First-principles data

crystal  space group  method  result
RuH2Cl6  C2/c  r2SCAN+rVV10  H quadrupolar coupling constant C_Q (absolute value) 0.155 MHz; highest H NQR frequency 0.117 MHz
monoclinic CsF₂NO₄S₂  P2₁/c, no. 14  r²SCAN  N quadrupolar coupling constant C_Q (absolute value) 4.49 MHz; highest N NQR frequency 4.04 MHz
Mg6Ag10In  P-31m  r²SCAN  In quadrupolar coupling constant C_Q (absolute value) 132 MHz; highest In NQR frequency 22.1 MHz
monoclinic Au₂BiIn  Pm, no. 6  r²SCAN  Bi quadrupolar coupling constant C_Q (absolute value) 29.0 MHz; highest Bi NQR frequency 4.63 MHz
monoclinic C₆H₁₄Mn₂N₂O₁₀P₂  P2₁/c, no. 14  r2SCAN+rVV10  Mn quadrupolar coupling constant C_Q (absolute value) 23.8 MHz; highest Mn NQR frequency 6.62 MHz; EFG V_zz (P) -1.33 ×10²¹ V/m²; EFG asymmetry parameter η at the P site 0.96
orthorhombic As₂InNaRb₂  Ibam, no. 72  r2SCAN+rVV10  Na quadrupolar coupling constant C_Q (absolute value) 2.14 MHz; highest Na NQR frequency 1.07 MHz; EFG V_zz (In) 1.08 ×10²¹ V/m²; EFG asymmetry parameter η at the In site 0.63; In quadrupolar coupling constant C_Q (absolute value) 20.1 MHz; highest In NQR frequency 3.23 MHz
tetragonal Ag₈Al₄Sr  I4/mmm, no. 139  r²SCAN  Al quadrupolar coupling constant C_Q (absolute value) 2.28 MHz; highest Al NQR frequency 0.632 MHz
Lu2Ge2O7  P41212  r²SCAN  Ge quadrupolar coupling constant C_Q (absolute value) 39.0 MHz; highest Ge NQR frequency 6.39 MHz
tetragonal Rh₂TaTi  P4/mmm, no. 123  r²SCAN  Ta quadrupolar coupling constant C_Q (absolute value) 341 MHz; highest Ta NQR frequency 73.0 MHz; EFG V_zz (Rh) -2.36 ×10²¹ V/m²; EFG asymmetry parameter η at the Rh site 0.00
rhombohedral CaO₃Ru  R3̄, no. 148  r²SCAN  Ru quadrupolar coupling constant C_Q (absolute value) 194 MHz; highest Ru NQR frequency 58.2 MHz; EFG V_zz (O) -5.20 ×10²¹ V/m²; EFG asymmetry parameter η at the O site 0.82; O quadrupolar coupling constant C_Q (absolute value) 3.22 MHz; highest O NQR frequency 0.877 MHz
rhombohedral LaNi₉Sr₂  R3̄m, no. 166  r²SCAN  La quadrupolar coupling constant C_Q (absolute value) 63.3 MHz; highest La NQR frequency 13.6 MHz
tetragonal La₂MgP₄Pt₃  P4̄m2, no. 115  r²SCAN  Mg quadrupolar coupling constant C_Q (absolute value) 0.637 MHz; highest Mg NQR frequency 0.191 MHz